DFT results

| Crystal | Space group | Theory | Result |
|---|---|---|---|
| CeRuPO | P4/nmm, tetragonal | r²SCAN | resistivity times mean free path along worst axis 63.6 ×10⁻¹⁶ Ω m²; spin polarisation of current -61 % |
| Sc5Sb4Te | I4/m, tetragonal | r²SCAN+rVV10 | resistivity times mean free path along worst axis 31.6 ×10⁻¹⁶ Ω m² |